Calculations on CuSnTe2 in #10 with r2SCAN+rVV10 yield an elastic tensor component C44 of 16.2 GPa, an elastic tensor component C55 of 20.0 GPa, an elastic tensor component C66 of 16.3 GPa, an elastic tensor component C15 of 2.5 GPa, an elastic tensor component C25 of 10.9 GPa and an elastic tensor component C35 of 0.5 GPa.
Calculations on K2PtSe2 in #71 with r2SCAN+rVV10 yield an elastic tensor component C11 of 116 GPa, an elastic tensor component C12 of 27.5 GPa, an elastic tensor component C13 of 15.5 GPa, an elastic tensor component C22 of 54.9 GPa, an elastic tensor component C23 of 16.7 GPa and an elastic tensor component C33 of 56.1 GPa.
With DFT (r2SCAN), we obtain for CuSc5S8 in #216 an elastic tensor component C11 of 106 GPa, an elastic tensor component C12 of 66.2 GPa and an elastic tensor component C44 of 34.9 GPa.
Calculations on LaMn2O5 in Pbam with r2SCAN+U yield an elastic tensor component C11 of 191 GPa, an elastic tensor component C12 of 107 GPa, an elastic tensor component C13 of 110 GPa, an elastic tensor component C22 of 341 GPa, an elastic tensor component C23 of 110 GPa and an elastic tensor component C33 of 300 GPa.
Calculations on Ca2RuIrO6 in #12 with DFT (r2SCAN) yield an elastic tensor component C11 of 232 GPa, an elastic tensor component C12 of 105 GPa, an elastic tensor component C13 of 130 GPa, an elastic tensor component C22 of 395 GPa, an elastic tensor component C23 of 75.0 GPa and an elastic tensor component C33 of 370 GPa.
Calculations on RuC4O4F6 in #2 with r2SCAN+rVV10 yield an elastic tensor component C24 of 7.3 GPa, an elastic tensor component C25 of 2.1 GPa, an elastic tensor component C26 of 5.1 GPa, an elastic tensor component C34 of -4.6 GPa, an elastic tensor component C35 of -2.8 GPa and an elastic tensor component C36 of 2.5 GPa.
Calculations on TeSe2 in #5 with r2SCAN+rVV10 yield an elastic tensor component C11 of 23.3 GPa, an elastic tensor component C12 of 10.4 GPa, an elastic tensor component C13 of 23.6 GPa, an elastic tensor component C22 of 27.1 GPa, an elastic tensor component C23 of 21.0 GPa and an elastic tensor component C33 of 80.4 GPa.
Calculations on C3H9SBr in #11 with r2SCAN+rVV10 yield an elastic tensor component C44 of 9.7 GPa, an elastic tensor component C55 of 2.9 GPa, an elastic tensor component C66 of 7.3 GPa, an elastic tensor component C15 of 0.4 GPa, an elastic tensor component C25 of -0.7 GPa and an elastic tensor component C35 of 3.6 GPa.
With r2SCAN+rVV10, we obtain for BaBiAs in P21/m an elastic tensor component C11 of 64.3 GPa, an elastic tensor component C12 of 32.5 GPa, an elastic tensor component C13 of 28.6 GPa, an elastic tensor component C22 of 66.9 GPa, an elastic tensor component C23 of 5.1 GPa and an elastic tensor component C33 of 59.8 GPa.
With r2SCAN+rVV10 and r2SCAN, we obtain for SrTeSe2 in #6 an elastic tensor component C11 of 47.5 GPa, an elastic tensor component C12 of 15.8 GPa, an elastic tensor component C13 of 16.9 GPa, an elastic tensor component C22 of 84.0 GPa, an elastic tensor component C23 of 30.3 GPa and an elastic tensor component C33 of 57.2 GPa.
Calculations on Y5Mg in #8 with DFT (r2SCAN) yield an elastic tensor component C44 of 27.4 GPa, an elastic tensor component C55 of 15.5 GPa, an elastic tensor component C66 of 25.6 GPa, an elastic tensor component C15 of -8.9 GPa, an elastic tensor component C25 of 10.6 GPa and an elastic tensor component C35 of 0.3 GPa.
With DFT (r2SCAN), we obtain for ZnRuTeO6 in #102 an elastic tensor component C11 of 260 GPa, an elastic tensor component C12 of 174 GPa, an elastic tensor component C13 of 147 GPa, an elastic tensor component C33 of 425 GPa, an elastic tensor component C44 of 102 GPa and an elastic tensor component C66 of 182 GPa.